Formula	Space group	Case	Functional	Remark	Surface energy [J/m2]
Fe2Co3Ni2	C2/m, No. 12	(100)-oriented surface, 7.7 Å thick film	DFT (r2SCAN)	-	2.57
WMoGeSi3	Cmcm, No. 63	(010)-oriented surface, 4.0 Å thick film	r²SCAN+D3(BJ)+SOC	-	2.50
Ca4Sb2S	I-42d, No. 122	(100)-oriented surface, alternate slab termination	r²SCAN+rVV10	may be polar	1.02
BaSrNiWO6	F-43m, No. 216	(110)-oriented surface	DFT (r2SCAN)	-	1.09
delafossite AgCoO2	R-3m, No. 166	(11-20)-oriented surface, spin-unpolarized	r²SCAN+U	-	1.71
NaOH	Pbcm, No. 57	(100)-oriented surface	DFT (r2SCAN)	-	0.20
CrAl7	Fm-3m, No. 225	(211)-oriented surface	DFT (r2SCAN)	-	1.23
Fe3RhSi4	R3, No. 146	(01-12)-oriented surface	DFT (r2SCAN)	-	1.85